D022 TaAl₃
functional: WC
conventional cell volume (8 atoms): 125.2 Å³

Na₃Tl₄Bi₃ (space group Cmmm)
functional: r²SCAN
unit cell volume: 591.8 Å³
number of formula units Z: 2
volume per atom: 29.59 Å³